DFT results

Calculations on the (201) face of scandium magnesium silicide Sc2MgSi2 (P4/mbm, No. 127) (terminated by Si over Sc) with DFT-r2SCAN yield an outer atoms move out from slab middle (Si) of 0.02 Å.
With r2SCAN+rVV10 shifted to the HSE06 gap, we obtain for KLiMgCl4 (P21/m) a refractive index at 589 nm (along b) of 1.62, a refractive index at 589 nm (at 17° from c) of 1.63 and a refractive index at 589 nm (at 29° from a) of 1.64.
Calculations on geikielite (TiMgO3) with r2SCAN+rVV10 yield a density of 3.94 g/cm³, an energy above competing phases of -28 meV/atom and a cohesive energy of 6.35 eV/atom. In the lab, TiMgO3 (R-3) shows a density of 3.85 g/cm³.
Calculations on the rubidium magnesium indium bromide RbMgInBr6 (P-31c, No. 163) with r2SCAN+rVV10 yield an electron mass (in the ab plane) of 0.75 m_e and an electron mass (along c) of 1.2 m_e.
With r2SCAN+rVV10, we obtain for C12H10Br2CdN4S4 (P21212, No. 18) a mean Bader charge (Cd) of 1.00 e, a mean Bader charge (C) of 0.24 e, a mean Bader charge (N) of -1.37 e, a mean Bader charge (H) of 0.23 e, a mean Bader charge (S) of 0.15 e and a mean Bader charge (Br) of -0.63 e.
With r2SCAN+U, we obtain for the manganese iron tungsten oxide Mn2FeWO6 (P1, No. 1) a volume of 11.4 Å³/atom.
Calculations on Li4Au2CdAl intermetallic (P-4m2, No. 115) with DFT-r2SCAN yield an interband ε2 (0.5 eV) of 84, an interband ε2 (0.75 eV) of 66, an interband ε2 (1 eV) of 33, an interband ε2 (1.25 eV) of 17, an interband ε2 (1.5 eV) of 11 and an interband ε2 (2 eV) of 4.2.
With r2SCAN+SOC, we obtain for holes in the valence band of magnesium molybdenum oxide MgMoO4 (Cmcm, No. 63) a Seebeck coefficient at 600 K (doping 1e+18 per cm³) of 672 μV/K, a Seebeck coefficient at 600 K (doping 1e+19 per cm³) of 474 μV/K, a Seebeck coefficient at 600 K (doping 1e+20 per cm³) of 281 μV/K and a Seebeck coefficient at 600 K (doping 1e+21 per cm³) of 120 μV/K.